Calculated properties

Compound & Symmetry & Method & Remark & Result & measured \\
\hline
YFe2O4 & P-1 & r2SCAN + spin-orbit coupling & - & magnetocrystalline anisotropy coefficient 1.60 MJ/m³; magnetic anisotropy energy (MAE) 0.44 meV per magnetic atom & - \\
MnGa2O4 & C2/m & r2SCAN + spin-orbit coupling & - & magnetocrystalline anisotropy coefficient 0.079 MJ/m³; magnetic anisotropy energy (MAE) 0.037 meV per magnetic atom & MnGa2O4 (spinel, Fd-3m): magnetic anisotropy constant -0.0041 MJ/m³ (antiferromagnetic state, derived from spin-reorientation field) \\
MnCu6Au5 & Immm & r2SCAN + spin-orbit coupling & - & magnetocrystalline anisotropy coefficient 1.15 MJ/m³; magnetic anisotropy energy (MAE) 1.2 meV per magnetic atom; μ₀H_a 9.9 T; dimensionless magnetic hardness (κ) 4.12; upper limit of the energy product 17 kJ/m³; spin magnetization μ₀M 0.29 T & - \\
SrMnPtO6 & P312 & r2SCAN + spin-orbit coupling & may be wrong, to judge by measurements & magnetocrystalline anisotropy coefficient -55.7 MJ/m³; magnetic anisotropy energy (MAE) -21 meV per magnetic atom & - \\
Ni$_{5}$Pt$_{2}$Cu$_{2}$ & C2/m & r2SCAN + spin-orbit coupling & - & magnetocrystalline anisotropy coefficient 1.02 MJ/m³; magnetic anisotropy energy (MAE) 0.14 meV per magnetic atom; μ₀H_a 5.5 T; dimensionless magnetic hardness (κ) 2.42; upper limit of the energy product 44 kJ/m³; spin magnetization μ₀M 0.47 T & - \\
Pd$_{14}$PtZn & P4/mmm & r2SCAN + spin-orbit coupling & - & magnetocrystalline anisotropy coefficient 1.14 MJ/m³; magnetic anisotropy energy (MAE) 0.11 meV per magnetic atom; μ₀H_a 12 T; dimensionless magnetic hardness (κ) 4.85; upper limit of the energy product 12 kJ/m³; spin magnetization μ₀M 0.25 T & - \\
Pd4Pt & R-3m & r2SCAN + spin-orbit coupling & - & magnetocrystalline anisotropy coefficient 2.54 MJ/m³; magnetic anisotropy energy (MAE) 0.24 meV per magnetic atom; dimensionless magnetic hardness (κ) 6.37; upper limit of the energy product 16 kJ/m³; spin magnetization μ₀M 0.28 T & - \\
CoTa2Se5 & Cmcm & r2SCAN + spin-orbit coupling & - & magnetocrystalline anisotropy coefficient 0.19 MJ/m³; magnetic anisotropy energy (MAE) 0.21 meV per magnetic atom; spin magnetization μ₀M 0.06 T & - \\
V$_{4}$MoFe$_{3}$ & Pmmm & r2SCAN + spin-orbit coupling & - & magnetocrystalline anisotropy coefficient 0.17 MJ/m³; magnetic anisotropy energy (MAE) 0.016 meV per magnetic atom; μ₀H_a 1.7 T; dimensionless magnetic hardness (κ) 1.78; upper limit of the energy product 14 kJ/m³; spin magnetization μ₀M 0.26 T & - \\
Ba$_{2}$NiRh$_{2}$ & Immm & r2SCAN + spin-orbit coupling & - & magnetocrystalline anisotropy coefficient 0.10 MJ/m³ & - \\
FeCo7 & P4/mmm & r2SCAN + spin-orbit coupling & - & magnetocrystalline anisotropy coefficient -0.49 MJ/m³; magnetic anisotropy energy (MAE) -0.033 meV per magnetic atom; spin magnetization μ₀M 2.07 T & - \\
Y$_{2}$FeIn$_{8}$ & P4/mmm & r2SCAN + spin-orbit coupling & - & magnetocrystalline anisotropy coefficient -0.58 MJ/m³; magnetic anisotropy energy (MAE) -0.94 meV per magnetic atom & - \\
CoPd$_{3}$ & I4/mmm & r2SCAN + spin-orbit coupling & - & magnetocrystalline anisotropy coefficient 1.05 MJ/m³; magnetic anisotropy energy (MAE) 0.37 meV per magnetic atom; μ₀H_a 4.1 T; dimensionless magnetic hardness (κ) 1.77; upper limit of the energy product 83 kJ/m³; spin magnetization μ₀M 0.65 T & Co0.25Pd0.75 (alloy, Fm-3m): magnetic anisotropy constant 0.07 MJ/m³ (perpendicular film anisotropy Ku = MsHk/2, 50 nm sputtered film on MgO seed, nominal composition, approximate); CoPd3 (phase not stated): saturation moment per atom 0.84 μB \\
FeRh2Pd & R-3m & r2SCAN + spin-orbit coupling & - & magnetocrystalline anisotropy coefficient 0.80 MJ/m³; magnetic anisotropy energy (MAE) 0.28 meV per magnetic atom; μ₀H_a 2.3 T; dimensionless magnetic hardness (κ) 1.15; upper limit of the energy product 152 kJ/m³; spin magnetization μ₀M 0.87 T & - \\
TaVRu & I4mm & r2SCAN + spin-orbit coupling & - & magnetocrystalline anisotropy coefficient -2.15 MJ/m³; magnetic anisotropy energy (MAE) -0.60 meV per magnetic atom & - \\
Zr$_{4}$MnCu & P4/mcc & r2SCAN + spin-orbit coupling & - & magnetocrystalline anisotropy coefficient -0.53 MJ/m³; magnetic anisotropy energy (MAE) -0.39 meV per magnetic atom & - \\
FeRuS$_{2}$ & P-4m2 & r2SCAN + spin-orbit coupling & - & magnetocrystalline anisotropy coefficient -0.77 MJ/m³; magnetic anisotropy energy (MAE) -0.34 meV per magnetic atom & - \\
La2Mg4FeCu & Amm2 & r2SCAN + spin-orbit coupling & - & magnetocrystalline anisotropy coefficient 0.19 MJ/m³; magnetic anisotropy energy (MAE) 0.23 meV per magnetic atom; spin magnetization μ₀M 0.12 T & - \\
Hg$_{3}$MnTe$_{4}$ & P-43m & r2SCAN + spin-orbit coupling & - & magnetocrystalline anisotropy coefficient 0.059 MJ/m³; magnetic anisotropy energy (MAE) 0.099 meV per magnetic atom & - \\
BiVO(PO$_{4}$) & P-1 & r2SCAN + spin-orbit coupling & - & magnetocrystalline anisotropy coefficient 0.23 MJ/m³; magnetic anisotropy energy (MAE) 0.14 meV per magnetic atom & - \\
Rb3Fe2Cl9 & P-3m1 & r2SCAN + spin-orbit coupling & - & magnetocrystalline anisotropy coefficient 0.042 MJ/m³; magnetic anisotropy energy (MAE) 0.047 meV per magnetic atom & - \\
ScV$_{2}$Pt$_{9}$ & P4/mmm & r2SCAN + spin-orbit coupling & - & magnetocrystalline anisotropy coefficient 0.96 MJ/m³; magnetic anisotropy energy (MAE) 0.55 meV per magnetic atom; spin magnetization μ₀M 0.16 T & - \\
C$_{14}$H$_{8}$MnN$_{8}$ & C2/c & r2SCAN + spin-orbit coupling & - & magnetocrystalline anisotropy coefficient 0.011 MJ/m³; magnetic anisotropy energy (MAE) 0.025 meV per magnetic atom & - \\
Fe$_{2}$CoAl & Immm & r2SCAN + spin-orbit coupling & - & magnetocrystalline anisotropy coefficient 0.90 MJ/m³; magnetic anisotropy energy (MAE) 0.088 meV per magnetic atom; μ₀H_a 1.4 T; dimensionless magnetic hardness (κ) 0.67; upper limit of the energy product 504 kJ/m³; spin magnetization μ₀M 1.59 T & - \\
Mn$_{2}$Pd$_{9}$Sb & P4/mmm & r2SCAN + spin-orbit coupling & - & magnetocrystalline anisotropy coefficient -0.16 MJ/m³; magnetic anisotropy energy (MAE) -0.092 meV per magnetic atom; spin magnetization μ₀M 0.62 T & - \\
MnSnF$_{4}$ & C2 & r2SCAN + spin-orbit coupling & - & magnetocrystalline anisotropy coefficient 0.080 MJ/m³; magnetic anisotropy energy (MAE) 0.045 meV per magnetic atom & - \\
InCrTe$_{2}$ & R3m & r2SCAN + spin-orbit coupling & - & magnetocrystalline anisotropy coefficient 0.81 MJ/m³; magnetic anisotropy energy (MAE) 0.55 meV per magnetic atom & - \\
Mn$_{2}$WAl & P4/mmm & r2SCAN + spin-orbit coupling & - & magnetocrystalline anisotropy coefficient 7.55 MJ/m³; magnetic anisotropy energy (MAE) 1.3 meV per magnetic atom & - \\
MgTi2Co2 & P4/mbm & r2SCAN + spin-orbit coupling & - & magnetocrystalline anisotropy coefficient 0.18 MJ/m³; magnetic anisotropy energy (MAE) 0.040 meV per magnetic atom & - \\
V$_{5}$WMn$_{4}$ & P4/mmm & r2SCAN + spin-orbit coupling & - & magnetocrystalline anisotropy coefficient -1.14 MJ/m³ & - \\
KMnAcCl$_{6}$ & P-31c & r2SCAN + spin-orbit coupling & - & magnetocrystalline anisotropy coefficient -0.017 MJ/m³; magnetic anisotropy energy (MAE) -0.030 meV per magnetic atom & - \\
V3Mo2Cr2 & C2/m & r2SCAN + spin-orbit coupling & - & magnetocrystalline anisotropy coefficient 0.53 MJ/m³; magnetic anisotropy energy (MAE) 0.063 meV per magnetic atom & - \\